First-principles data

formula, symmetry, case, method, remark, highest power factor over relaxation time (300 K) [×10¹⁰ W/(m K² s)], highest power factor over relaxation time (600 K) [×10¹⁰ W/(m K² s)], highest power factor over relaxation time (900 K) [×10¹⁰ W/(m K² s)]
Na2S5, "Pnma, orthorhombic", electrons as charge carriers, HSE06+SOC, -, 15, 28, 32
SrWN3, "P1, triclinic", electrons as charge carriers, r2SCAN+SOC, "The undoped crystal's own electrons and holes change the coefficient by 10 μV/K or more up to 10¹⁸ per cm³ at 900 K, and the second set's often at heavier doping and lower temperature too. Those values hang on the gap, and on giving electrons and holes the same relaxation time. r2SCAN usually makes a gap too narrow. HSE06 gives these bands a gap of 1.92 eV", 12, 24, 34